Q: What does r2SCAN+rVV10 give for Rb₂PtI₂Cl₄ (space group I4/mmm)?
A: The number of electrons in occupied 3p states per Cl atom is 5.5 and the Cl 3p-band center vs. VBM (occupied states) is -2.53 eV.

Task: estimate the r2SCAN+U result for cubic RbNiF3 (space group Pm-3m).
Answer: NN Ni–F separation 2.04 angstrom and NN Rb–F separation 2.88 angstrom

Q: What does AM05 give for InGaYP₃ (space group P6₃mc) (remark: doubtful: it includes the strain energy of another functional's geometry)?
A: The E_f is -0.44 eV/atom.

Task: estimate the r2SCAN and PBEsol+U result for FeGa2Se4 (space group P-42m).
Answer: highest electromechanical coupling k² in the thickness-shear mode 0.1 %, maximum effective transverse piezoelectric stress constant of a clamped thin film 0.11 C m⁻² and maximum energy harvesting figure of merit 0.1 GPa

Q: What does BEEF-vdW give for W₂MoRh (space group R3̄m) (using the W₂MoCo cell parameters)?
A: The N(E) within ~0.2 eV of EF is 1.095 states/eV per atom and the average electron speed at the Fermi level is 3.939 10⁵ m/s.

Task: estimate the r2SCAN+SOC result for K₂Ni₃S₄ (space group Fddd) (remark: The undoped crystal's own electrons and holes change the coefficient by 10 μV/K or more up to 10¹⁸ per cm³ at 600 K and up to 10¹⁹ at 900 K, and the second set's often at heavier doping and lower temperature too. Those values, of which some even have their sign reversed, hang on the gap, and on giving electrons and holes the same relaxation time. r2SCAN usually makes a gap too narrow. HSE06 gives these bands a gap of 2.20 eV).
Answer: ratio of a-axis electrical conductivity to relaxation time at 600 K without doping 0.0016 ×10¹⁸ per Ω m s, ratio of a-axis electrical conductivity to relaxation time at 900 K without doping 0.054 ×10¹⁸ per Ω m s, intrinsic b-axis conductivity normalised by the relaxation time τ at 600 K 0.0021 ×10¹⁸ per Ω m s, intrinsic b-axis conductivity normalised by the relaxation time τ at 900 K 0.066 ×10¹⁸ per Ω m s and intrinsic c-axis conductivity per unit relaxation time (σc/τ) at T = 600 K 0.0012 ×10¹⁸ per Ω m s

Q: What does DFT-r2SCAN give for LiMgPdSn (space group F4̄3m)?
A: The reflectance trough wavelength is 610 nm and the reflectivity at the bottom of the spectral dip is 5 %.

Task: estimate the r2SCAN+SOC result for MoCu₂ (space group P4/mmm).
Answer: N(E) within ~0.2 eV of EF 0.782 states/eV per atom